[PBEsol] Ir2Ni5Pt7Ag2 (I-42m) (remark: doubtful; another spin order may be lower): net magnetic moment per formula unit = 2.76 μB
[r2SCAN] Ti2NbSi (P42/n): net magnetic moment per formula unit = 0.00 μB
[TASK] NbMo2In9 (Fmmm) (remark: another spin order may be lower): net magnetic moment per formula unit = 2.04 μB
[PBEsol] Tl2HfO3 (Cmcm): net magnetic moment per formula unit = 0.00 μB
[r2SCAN] CaLaGaGeTe2 (R-3m): net magnetic moment per formula unit = 0.00 μB
[HSE06] ZrTiV2O8 (Imm2) (remark: another spin order may be lower): net magnetic moment per formula unit = 2.00 μB
[r²SCAN+rVV10] La4Si2AsO8Cl (P21/m): net magnetic moment per formula unit = 0.00 μB
[PBEsol+SOC] CoNi5 (P-62m): net magnetic moment per formula unit = 4.92 μB
[r2SCAN] CsHf4O7N (C2/c): net magnetic moment per formula unit = 0.00 μB
[PBEsol] MnIr2In4 (R-3m) (remark: not the ground state): net magnetic moment per formula unit = 3.34 μB
[r2SCAN] Zr9Ga2C6 (P-3m1): net magnetic moment per formula unit = 0.00 μB
[r2SCAN] NaNi2Ge (P63/mmc): net magnetic moment per formula unit = 0.00 μB